DFT results

compound  space group  theory  result
cesium mercury bromide (CsHg₅Br₁₁)  C2/m  r²SCAN+rVV10  cell volume V 1094 Å³; number of atoms in the cell 34
rocksalt ZnO  -  PET-OMat-S (machine-learned potential)  unit-cell volume 81.78 Å³; number of atoms in the cell 8
lanthanum rhodium silicide (LaRhSi)  P4/nmm  r²SCAN+rVV10  conventional cell volume (6 atoms) 125.8 Å³
yttrium titanium nitride (YTi₂N₃)  I4/mmm  rev-vdW-DF2  volume of the unit cell (Z = 2) 134.6 Å³
Ge  -  SevenNet-0 (machine-learned potential)  volume of the unit cell 190.2 Å³; number of atoms in the cell 8
potassium sodium niobium oxide (KNaNb₂O₆)  R3m  DFT-PBE  cell volume (hexagonal axes, 30 atoms) 390.7 Å³; volume per atom 13.02 Å³
cobalt nickel germanide (CoNi₂Ge₆)  I4/mmm  DFT-PBEsol  unit cell volume (Z = 2) 278.8 Å³
intermetallic Pd₄CuNiIn₆  I4/mmm  DFT-PBEsol  unit cell volume 398.9 Å³; number of formula units Z 2
GaAlB₂N₄  R3m  mBEEF  conventional cell volume (hexagonal axes) 199.9 Å³; number of atoms in the cell 24
tantalum nitride (Ta₂N)  P6₃/mmc  PET-MAD-S 1.6 (machine-learned potential)  unit cell volume (6 atoms) 80.19 Å³
intermetallic V₂NiCu  P2/m  DFT-r2SCAN  unit cell volume 919.6 Å³; number of formula units Z 19
Na2SiO3  Cmc21  DFT-PBEsol  unit-cell volume 310.0 Å³; number of atoms in the cell 24; volume per atom 12.91 Å³
InBAs2  R3m  DFT (LDA)  unit-cell volume (hexagonal axes) 239.9 Å³; number of atoms in the cell 12; volume per atom 19.99 Å³
ordered GeS₀.₅Te₀.₅  Pm  DFT-PBE  unit cell volume 103.9 Å³; number of atoms in the cell 4; volume per atom 25.97 Å³
ScYO3  R-3c  DFT (LDA)  volume of the unit cell (hexagonal axes, 30 atoms) 401.8 Å³; volume per atom 13.39 Å³
ordered InSb₀.₇₅P₀.₂₅  P4̄3m  DFT-PBEsol  volume of the conventional unit cell 257.4 Å³; number of atoms in the cell 8
K₂CdGeSeS₃  Cm  PET-OMat-S (machine-learned potential)  unit-cell volume 427.0 Å³; number of formula units Z 2
intermetallic CrCuAl  P4/nmm  AM05  cell volume 72.85 Å³; number of formula units Z 2
zincblende AgBr  -  PET-OMat-S (machine-learned potential)  cell volume V 251.4 Å³; number of atoms in the cell 8
beryllium magnesium zinc sulfide (BeMgZn₂S₄)  P4̄2m  DFT-PBEsol  unit cell volume 148.9 Å³; number of formula units Z 1
NaGaSe₂S  Cm  HSEsol  unit cell volume (10 atoms) 231.7 Å³
strontium scandium gallium oxide (SrScGaO₄)  I4mm  MACE-MPA-0 (machine-learned potential)  volume of the conventional unit cell (Z = 2) 177.3 Å³
TaV₂Si₃C₆  P3m1  DFT-PBEsol  unit-cell volume (12 atoms) 134.1 Å³
tantalum carbide (TaC)  P6₃/mmc  DFT-PBE  unit cell volume 52.72 Å³; number of atoms in the cell 4; volume per atom 13.18 Å³